* Ba$_{3}$Zr/a-HfO$_{2}$: r²SCAN (remark: a learned potential made the glass) workfunction of the detached gate metal 2.41 eV
* crystalline NbWC$_{2}$/a-Al$_{2}$O$_{3}$, interfacial oxygen 2 nm⁻²: r²SCAN (remark: a learned potential made the glass) workfunction of the detached gate metal 5.413 eV, ideal work of separation with unrelaxed surfaces 2.141 J m-2
* crystalline W$_{3}$Pd/a-ZrO$_{2}$, interfacial oxygen 2 nm⁻²: r²SCAN (remark: a learned potential made the glass) workfunction of the detached gate metal 4.893 eV, ideal work of separation with unrelaxed surfaces 2.974 J m-2